La3Cu2Zn [P4/mmm] by DFT-r2SCAN -> energy above hull 39 meV/atom, cohesive energy 3.69 eV/atom, states at Fermi level 0.85 per eV per atom, unenhanced Sommerfeld coefficient 12.00 mJ/(mol K²), density 6.75 g/cm³